{"formula": "La2Au6Zn intermetallic", "sg": "P-3m1, #164", "xc": "r2SCAN", "unscreened plasma energy of free electrons [eV]": 4.76, "lowest plasmon [eV]": 11.24, "plasmonic quality −ε1/ε2 at 633 nm": 0.63, "sunlight absorbed by an opaque piece [%]": 35, "daylight through a 10 nm film [%]": 32, "width of hyperbolic range [eV]": 0.00}
{"formula": "SbNS2Cl8", "sg": "P21/c, #14", "xc": "r2SCAN+rVV10", "electrons per atom (filled shells, S 3p)": 3.0, "band centre from the valence band top (filled shells, S 3p) [eV]": -4.30, "electrons per atom (filled shells, Cl 3p)": 5.3, "band centre from the valence band top (filled shells, Cl 3p) [eV]": -1.79}
{"formula": "CuBeGaSe3", "sg": "Cm", "case": "N on Se's site, site 2a at 0.18 0 0.41, in the growth that favours it most", "xc": "r2SCAN with HSE06 band edges", "formation energy with Fermi level at valence band top (charge 0) [eV]": 2.16, "formation energy with Fermi level at valence band top (charge -1) [eV]": 2.28}
{"formula": "fcc Au (111) deposited on tetragonal InBi (001)", "xc": "r2SCAN+rVV10", "work of separation [J/m²]": 0.930, "shortest distance across [Å]": 2.89, "contact potential [eV]": 0.890}
{"formula": "Ba3Au2 intermetallic", "sg": "R-3m, #166", "xc": "r2SCAN+rVV10", "plasma frequency [eV]": 1.72, "rms Fermi velocity [×10⁵ m/s]": 3.45, "resistivity times mean free path [×10⁻¹⁶ Ω m²]": 63.2, "lowest plasma frequency [eV]": 1.40, "highest plasma frequency [eV]": 2.22, "resistivity times mean free path along best axis [×10⁻¹⁶ Ω m²]": 42.9}
{"formula": "Ti4Ta2Ga3C3", "sg": "C2/c", "xc": "r2SCAN", "electrons per atom (filled shells, Ga 4p)": 2.3, "band centre from the Fermi level (filled shells, Ga 4p) [eV]": -2.82, "electrons per atom (filled shells, C 2p)": 3.3, "band centre from the Fermi level (filled shells, C 2p) [eV]": -4.10}
{"formula": "iron platinum antimonide (FePt5Sb)", "sg": "P4/mmm, #123", "xc": "r2SCAN", "resistivity times mean free path along worst axis [×10⁻¹⁶ Ω m²]": 55.7}
{"formula": "YZrAl2", "sg": "Pmmm", "xc": "r2SCAN", "plasma frequency [eV]": 3.35, "rms Fermi velocity [×10⁵ m/s]": 3.95, "resistivity times mean free path [×10⁻¹⁶ Ω m²]": 19.0, "lowest plasma frequency [eV]": 3.15, "highest plasma frequency [eV]": 3.72, "resistivity times mean free path along best axis [×10⁻¹⁶ Ω m²]": 14.5}